ZnAl2SeS3 (space group Cm) was studied in r2SCAN+D3(BJ) (remark: doubtful: it includes the strain energy of another functional's geometry), where its enthalpy of mixing ΔH_mix from the P-42m end members ZnAl2Se4 and ZnAl2S4 equals 5.057 meV atom⁻¹.